DFT results

Calculations on hexagonal AgY₃GeS₇ [P6₃, #173] with r2SCAN yield a constant-volume specific heat capacity at 298 K of 0.406 J/(g K).
Calculations on calcite-type CoCO₃ with r2SCAN+U yield a constant-volume specific heat capacity at 298 K of 0.643 J/(g K).
With r2SCAN, we obtain for monoclinic Bi₄CaO₉ [P2/c, #13] a constant-volume specific heat capacity at 298 K of 0.283 J/(g K).
Calculations on triclinic Ga₃Sr₃N₅ [P1̄, #2] with r2SCAN yield a constant-volume specific heat capacity at 298 K of 0.411 J/(g K).
With r2SCAN+rVV10, we obtain for triclinic ZnGeF₄ [P1̄, #2] a constant-volume specific heat capacity at 298 K of 0.608 J/(g K).
With r2SCAN, we obtain for monoclinic TiAl₁₀Ba₃O₂₀ [C2/m, #12] a constant-volume specific heat capacity at 298 K of 0.556 J/(g K).
With r2SCAN+rVV10, we obtain for monoclinic Ga₂Sr₃As₄ [C2/c, #15] a constant-volume specific heat capacity at 298 K of 0.307 J/(g K).
With r2SCAN, we obtain for rhombohedral RhCaF₆ [R3̄, #148] a constant-volume specific heat capacity at 298 K of 0.652 J/(g K).
With r2SCAN, we obtain for triclinic CuAgCa₂F₈ [P1̄, #2] a constant-volume specific heat capacity at 298 K of 0.644 J/(g K).